r2SCAN predicts that Pb2(OH)2BrCl (Cm) has a volume of the unit cell (Z = 2) of 298.2 Å³ and a volume per atom of 18.64 Å³. CAM-B3LYP gives ScGe2NbO8 (I-4) a unit cell volume of 239.6 Å³ and a number of formula units Z of 2. GFN1-xTB (tight binding) predicts that InGa7P5As3 (Cm, No. 8) has a volume of the unit cell of 741.5 Å³ and a number of formula units Z of 2. r2SCAN gives intermetallic Mg4HfPd4 (I4/mmm, No. 139) a cell volume of 305.1 Å³ and a number of atoms in the cell of 18. PBEsol predicts that titanium palladium silicide (TiPdSi2) (Pmmm, No. 47) has a cell volume V of 55.31 Å³, a number of atoms in the cell of 4 and a volume per atom of 13.83 Å³. vdW-DF-cx predicts that cesium silver oxide (Cs3AgO2) (Ibam, No. 72) has a cell volume V (Z = 4) of 660.6 Å³. PET-OMat-S (machine-learned potential) predicts that intermetallic Au3AgIn (P3m1, No. 156) has a volume of the conventional unit cell of 105.2 Å³, a number of atoms in the cell of 5 and a volume per atom of 21.03 Å³. rev-vdW-DF2 gives AcSbTe2 (Amm2) a cell volume V (16 atoms) of 548.0 Å³. rev-vdW-DF2 predicts that AgAuP2O4 (Pm, No. 6) has a cell volume V (16 atoms) of 244.5 Å³. r2SCAN predicts that tantalum titanium carbide (Ta4Ti2C3) (P3m1, No. 156) has a unit cell volume of 122.0 Å³, a number of atoms in the cell of 9 and a volume per atom of 13.56 Å³. PBE+D3(BJ) predicts that tungsten molybdenum selenide (WMoSe4) (P-3m1, No. 164) has a volume of the conventional unit cell (12 atoms) of 237.5 Å³ and a volume per atom of 19.79 Å³. MACE-MPA-0 (machine-learned potential) predicts that intermetallic Ru2TiAl (P4/mmm, No. 123) has a cell volume V (Z = 1) of 56.42 Å³.